Computed values

formula, symmetry, system, method, remark, result
VFe2Ni2, "C2/m, monoclinic", -, vdW-DF2, not the ground state; doubtful, average DOS within approximately ±0.4 eV of the Fermi level 1.313 states/eV per atom; spin polarization near E_F -9.32 %; maximum site-projected spin moment 1.616 μB
Ca2RhIrN2, "Pmmm, orthorhombic", -, r2SCAN meta-GGA, -, principal EFG component V_zz at the Ca site 0.46 ×10²¹ V/m²; η_Q(Ca) 0.24; Ca quadrupolar coupling constant C_Q (absolute value) 0.457 MHz; highest ν_NQR(Ca) 0.097 MHz; principal EFG component V_zz at the Rh site -15.2 ×10²¹ V/m²; η_Q(Rh) 0.01
MnPtAu6, "C2/m, monoclinic", -, r2SCAN meta-GGA, -, site-projected magnetic moment of Mn 4.33 μB; site-projected magnetic moment of Pt -0.03 μB
Ba2CaC6O6N6, "R-3, rhombohedral", p-type conduction, r2SCAN with spin–orbit coupling, "The holes are so heavy that they may hop rather than move in bands, which the calculation assumes", maximum power factor per unit relaxation time (PF/τ) at 300 K 10 ×10¹⁰ W/(m K² s); maximum power factor per unit relaxation time (PF/τ) at 600 K 11 ×10¹⁰ W/(m K² s); maximum power factor per unit relaxation time (PF/τ) at 900 K 10 ×10¹⁰ W/(m K² s)